[HSE06] SrAg2GeSe4 (I222): calculated smallest direct band-gap energy Eg,dir = 0.77 eV, calculated Eg^SOC = 0.73 eV, calculated direct band gap with SOC = 0.77 eV
[r2SCAN] tetragonal K2SeCl2F4 (I4/mmm): average volume per atom = 19.9 Å3/atom
[HSE06 + SOC] thortveitite-type Y2Si2O7, n-type conduction: thermopower S with 1e+18 carriers/cm³ at 600 K = -503 uV/K, thermopower S with 1e+19 carriers/cm³ at 600 K = -308 uV/K, thermopower S with 1e+20 carriers/cm³ at 600 K = -132 uV/K, thermopower S with 1e+21 carriers/cm³ at 600 K = -50 uV/K
[r2SCAN] cubic CrMn2Ru (Fm-3m): wavelength at the reflectance minimum = 570 nm, dip reflectance = 44 %
[HISS] Pt2Al, (100)-oriented slab, about 11 Å thick, with Pd for the outermost Pt: density of states N(E) averaged over approximately EF ± 0.2 eV = 0.227 states/eV per atom
[r2SCAN] Sc4Nb2Sn3N3 (C2/c): main component Vzz of the EFG tensor at Nb = 3.80 ×10²¹ V/m², asymmetry parameter of the electric field gradient at Nb = 0.35, Nb NQCC (absolute value) = 29.4 MHz, highest nuclear quadrupole resonance frequency of niobium = 4.85 MHz
[PET-OMat-S (machine-learned potential)] monoclinic Sn7Se6Te (C2/m): polycrystalline shear modulus in the Voigt-Reuss-Hill approximation = 21.38 GPa, isotropic Young's modulus in the Voigt–Reuss–Hill (VRH) scheme = 55.06 GPa, VRH Poisson's ratio = 0.287, longitudinal wave speed cL in a polycrystal = 3.466 km/s, polycrystalline transverse sound velocity = 1.893 km/s, θD from the mean sound velocity = 205.8 K
[r2SCAN] monoclinic Ba3Au4Sn2 (C2/m): ⟨V_Bader⟩(Ba) = 28.3 Å3, ⟨V_Bader⟩(Au) = 31.9 Å3, ⟨V_Bader⟩(Sn) = 32.8 Å3
[HISS] monoclinic Sr3Cu4Al2(110) surface (C2/m), 16.0 Å film: density of states N(E) averaged over approximately EF ± 0.2 eV = 0.496 states/eV per atom
[r2SCAN] Ti4NbMn (C2/m): stiffness matrix element C46 = -12.0 GPa
[PBEsol] Sc2IrAg (P4/mmm): intrinsic resistivity at 300 K = 18.8 μΩ·cm
[r2SCAN+rVV10] Pm-3m NbO(100)/Fm-3m LuS(100) junction: work of separation = 1.59 J m⁻², shortest distance across the interface = 2.47 Å, ΔΦ (film relative to the substrate) = 1.00 eV
[r2SCAN] tetragonal BaCa2LaIr (P4/mmm), 193Ir Mössbauer spectrum: Ir Mössbauer shift δ (w.r.t. Ir metal) = 2.86 mm/s
[r2SCAN] Ba5Au2O8 (I4/mmm): static dielectric constant κ = 17.4
[r2SCAN+rVV10 with HSE06 band edges] Hg3TeS2 (Cc), S vacancy, site 4a at 0.39 0.26 0.64, in the growth that favours it most (remark: further charges may be stable): charge-state +2 formation energy (EF at the VB maximum) = -0.05 eV, charge-state +1 formation energy (EF at the VB maximum) = 0.07 eV, charge-state 0 formation energy (EF at the VB maximum) = 0.19 eV
[r2SCAN] tetragonal CaHf2Rh3 (P4/mmm): bulk modulus K = 121 GPa
[r2SCAN+rVV10] monoclinic C10H12CdN10O4S2 (P21/c): G-modulus = 8.2 GPa, Young modulus = 21.3 GPa, Poisson's ratio (μ) = 0.31, ρ_calc = 1.96 g/cm3, K = 17.2 GPa, elastic anisotropy index Aᵁ = 5.2
[r2SCAN+U] triclinic CuNb2O6 (P-1): ⟨V_Bader⟩(Cu) = 10.6 Å3, ⟨V_Bader⟩(Nb) = 9.5 Å3, ⟨V_Bader⟩(O) = 13.7 Å3
[r2SCAN] tetragonal Y4P3S (I4/mmm): stiffness matrix element C11 = 221 GPa, stiffness matrix element C12 = 30.0 GPa, stiffness matrix element C13 = 29.9 GPa, stiffness matrix element C33 = 220 GPa, stiffness matrix element C44 = 52.0 GPa, stiffness matrix element C66 = 52.2 GPa
[r2SCAN+rVV10 with HSE06 band edges] Fm-3m BaF2(111) on P-3m1 Er2O2Se(0001) (remark: 4f levels left out): VBO (film − the substrate) = -5.41 eV, CBO (film − the substrate) = 0.447 eV
[r2SCAN] tetragonal NiRh4Zn2Sn (P4/mmm): ⟨V_Bader⟩(Ni) = 10.8 Å3, ⟨V_Bader⟩(Rh) = 16.3 Å3, ⟨V_Bader⟩(Zn) = 10.6 Å3, ⟨V_Bader⟩(Sn) = 14.1 Å3
[r2SCAN+rVV10] orthorhombic SrGa2Te2Se2 (Cccm), at 600 K: phonon frequency at 50% of cumulative κ_lat (grain size 100 nm) = 40 cm⁻¹, phonon frequency at 90% of cumulative κ_lat (grain size 100 nm) = 111 cm⁻¹
[r2SCAN] NiAu2Cu (Pmmm): ρ_calc = 15.08 g/cm3, average nearest-neighbor distance ⟨dNN⟩ = 2.649 Å, unit cell dimension a = 2.896 Å, cell parameter along the b axis = 3.341 Å, c-axis lattice parameter = 5.874 Å, average distance from the Cu site to its 12 nearest neighbors = 2.748 Å
[r2SCAN+U] triclinic MgV4O10 (P-1): occupation n_3d per V atom = 2.9, vanadium 3d band centre (filled states only, valence band top at zero) = -4.17 eV, occupation n_2p per O atom = 4.8, oxygen 2p band centre (filled states only, valence band top at zero) = -3.79 eV